Simulation summary

L12 Pt3Zn (Pm-3m), Pt and Zn on each other's sites, charge: 0 by DFT-r2SCAN => defect formation energy E_form of a closely spaced antisite pair 0.56 eV
alpha-GeTe, Ge_Te + Te_Ge antisite pair, charge: 0 by r2SCAN+rVV10 => defect formation energy E_form of a closely spaced antisite pair 1.26 eV
Ba6Mg23 (Fm-3m), Ba and Mg on each other's sites, charge: 0 by DFT-r2SCAN => defect formation energy E_form of a closely spaced antisite pair 1.38 eV
Li2PtH2 (Immm), Li and Pt on each other's sites, charge: 0 by DFT-r2SCAN => defect formation energy E_form of a closely spaced antisite pair 2.10 eV
allabogdanite (Fe2P), Fe_P + P_Fe antisite pair, charge: 0 by DFT-r2SCAN => defect formation energy E_form of a closely spaced antisite pair 4.40 eV
tetragonal MgScLa2O (P4/mmm, #123), Mg_Sc + Sc_Mg antisite pair, charge: 0 by DFT-r2SCAN => defect formation energy E_form of a closely spaced antisite pair 0.72 eV